{"formula": "NaAg2SbCl8", "sg": "P-1", "xc": "r2SCAN+rVV10", "distance to the convex hull [meV atom⁻¹]": 59, "cohesive energy (E_coh) [eV atom⁻¹]": 2.74, "mass density [g/cm^3]": 3.57, "E_form (SOC) [eV atom⁻¹]": -1.001}
{"formula": "cubic perovskite CsAuCl3", "xc": "r2SCAN+rVV10", "absorptive part of the interband relative permittivity at 3 eV": 0.74, "absorptive part of the interband relative permittivity at 5 eV": 1.2}
{"formula": "CuSiAsSe", "sg": "R3m", "xc": "SevenNet-l3i5 (machine-learned potential)", "atomic volume [Å³ per atom]": 21.5}
{"formula": "Cs2Zn3SnP4", "sg": "Ibam", "xc": "r2SCAN+rVV10", "vertical energy gap from the conduction band edge to the next band up [eV]": 1.07, "minimum VB1–VB2 splitting over states near the VBM [eV]": 0.02, "minimum eigenvalue of the hole effective-mass tensor [mₑ]": 0.46, "maximum eigenvalue of the hole effective-mass tensor [mₑ]": 2.69, "energy separation between the VBM and the opposite-spin valence band edge [eV]": 0.00, "vertical energy spacing from the valence band edge to the next band below [eV]": 0.05}
{"formula": "TiTaV2O6", "sg": "P1", "case": "absolute temperature 300 K", "xc": "r2SCAN+U", "a-axis κph within one 100 nm crystallite [W/m-K]": 6.0, "lattice contribution to the thermal conductivity along b within one grain of size 100 nm [W/m-K]": 6.3, "lattice thermal conductivity κL of an individual 100 nm crystallite along the c axis [W/m-K]": 6.8}
{"formula": "YCoNi", "sg": "P-6m2", "xc": "r2SCAN", "absorptive part of the interband relative permittivity at 0.5 eV": 43, "absorptive part of the interband relative permittivity at 0.75 eV": 42, "absorptive part of the interband relative permittivity at 1 eV": 43, "absorptive part of the interband relative permittivity at 1.25 eV": 42, "absorptive part of the interband relative permittivity at 1.5 eV": 35, "absorptive part of the interband relative permittivity at 2 eV": 27}
{"formula": "NaCl-type strontium monoselenide", "xc": "r2SCAN+rVV10 shifted to the HSE06 gap", "direct absorption onset at α = 10 μm⁻¹ [eV]": 3.83, "589 nm absorption coefficient due to k-conserving transitions [per μm]": 0.00, "ideal solar cell efficiency η (thickness L = 0.5 μm, direct absorption) [%]": 0.4}
{"formula": "1T-PtS2", "sg": "P-3m1", "case": "at 300 K", "xc": "r2SCAN+rVV10", "median free path of the heat carriers [nm]": 190, "median group velocity vg of the heat carriers [km s⁻¹]": 3.1, "median lifetime of heat-carrying phonons [ps]": 43}
{"formula": "Sr3GaN3", "sg": "P63/m", "case": "absolute temperature 600 K", "xc": "r2SCAN", "phononic part of the thermal conductivity [W/m-K]": 2.6, "phonon thermal conductivity of the isotopically pure crystal [W/m-K]": 2.6, "lattice thermal conductivity of a polycrystal with 100 nm grains [W/m-K]": 1.9, "phonon thermal diffusivity [mm²/s]": 1.3, "isochoric volumetric heat capacity [MJ/(m³ K)]": 2.07, "anharmonic linewidth/frequency (heat-capacity-weighted, %)": 5.1}
{"formula": "Fr2NiF4", "sg": "I4/mmm", "xc": "r2SCAN+U", "average spin moment per Ni atom including induced moments [μB]": 2}
{"formula": "Rb2S2 (dirubidium disulfide)", "sg": "Immm", "xc": "r2SCAN+rVV10 shifted to the HSE06 gap", "direct absorption onset at α = 1 μm⁻¹ [eV]": 3.03, "computed offset of the absorption onset above the band gap [eV]": 0.27, "direct absorption onset at α = 10 μm⁻¹ [eV]": 4.67, "589 nm absorption coefficient due to k-conserving transitions [per μm]": 0.00, "ideal solar cell efficiency η (thickness L = 0.5 μm, direct absorption) [%]": 3.6}
{"formula": "Yb8Si11", "sg": "Imm2", "xc": "r2SCAN", "C11 [GPa]": 117, "C12 [GPa]": 44.2, "C13 [GPa]": 37.4, "C22 [GPa]": 135, "C23 [GPa]": 24.6, "C33 [GPa]": 134}
{"formula": "MnPdTeO6", "sg": "P-31c", "xc": "r2SCAN+U", "atomic volume [Å³ per atom]": 11.7}
{"formula": "L12 PtAu3", "sg": "Pm-3m", "xc": "r2SCAN", "total magnetic moment per atom [μB per atom]": 0.00}
{"formula": "Sr2AgNpS5", "sg": "Cmc21", "xc": "r2SCAN shifted to the HSE06 gap", "n (E ∥ a, λ = 589 nm)": 2.33, "refractive index along the b axis at 589 nm": 2.28, "real part of the refractive index for E ∥ c at 589 nm": 2.73}
{"formula": "Ca5Hg3", "sg": "I4/mcm", "xc": "r2SCAN", "C_abs/V of a small sphere in water (400–700 nm) [μm²/μm³]": 56, "C_abs/V of a small sphere in water (700–1350 nm) [μm²/μm³]": 5.5}